Computed values

r²SCAN run on Li2La3Pb4 (C2/m) finished: unit cell volume = 513.4 Å³, number of atoms in the cell = 18